1. LuCuSe2 (space group P6_3mc): r2SCAN Eb (hydrogenic donor) 56.2 meV, donor Bohr radius 8.5 angstrom, static relative permittivity εr screening a point charge 14.8
2. Na2InAlSe4 (space group I-42m): r2SCAN Eb (hydrogenic donor) 18.7 meV, donor Bohr radius 25.8 angstrom, static relative permittivity εr screening a point charge 14.9